Computed values

We ran DFT-PBE on the (0001) surface of C40 TaSi2 (P6422) (8.8 Å film) and found that its DOS within ~0.2 eV of EF is 0.762 states/eV per atom.
When ε-TiH2 (I4/mmm, #139) (under 5 GPa) is calculated with DFT-PBE, the DOS within ~0.2 eV of EF is 0.359 states/eV per atom, the mean Fermi speed is 2.616 10⁵ m/s, the intraband plasma frequency ωp (isotropic average) is 3.200 eV, the ωp (basal plane) is 3.122 eV, the intraband plasma frequency ωp (E ∥ c) is 3.351 eV and the directionally averaged resistivity–mean free path product is 15.44 10⁻¹⁶ Ω m².
We ran DFT-r2SCAN on cubic LiGa2 (Fm-3m, #225) and found that its DOS within ~0.2 eV of EF is 0.344 states/eV per atom, its mean Fermi speed is 12.67 10⁵ m/s, its modulus of rigidity (Hill average) is 6.81 GPa, its Young's modulus E in the Hill approximation is 19.38 GPa, its single-crystal elastic constant C11 is 48.80 GPa and its single-crystal elastic constant C12 is 37.85 GPa.
When D022 TaNi3 (I4/mmm) is calculated with vdW-DF, the DOS within ~0.2 eV of EF is 0.403 states/eV per atom and the mean Fermi speed is 4.163 10⁵ m/s.
When HfZr2N3 (P-3m1) is calculated with DFT-PBE, the DOS within ~0.2 eV of EF is 0.318 states/eV per atom.
When hexagonal Be (P6_3/mmc, #194) (+2.4% strain along the [0001] axis, no transverse cell relaxation) is calculated with DFT-r2SCAN, the DOS within ~0.2 eV of EF is 0.053 states/eV per atom, the intraband plasma frequency ωp (isotropic average) is 5.486 eV, the ωp (basal plane) is 5.897 eV, the intraband plasma frequency ωp (E ∥ c) is 4.553 eV, the directionally averaged resistivity–mean free path product is 21.85 10⁻¹⁶ Ω m² and the ρ0λ within the basal plane is 19.38 10⁻¹⁶ Ω m².
We ran DFT-r2SCAN on hcp Zr (under 3 GPa) and found that its DOS within ~0.2 eV of EF is 0.825 states/eV per atom and its mean Fermi speed is 3.847 10⁵ m/s.
We ran DFT-PBE on the (111) surface of Al3Ag (Pm-3m) (11.6 Å film) and found that its DOS within ~0.2 eV of EF is 0.427 states/eV per atom.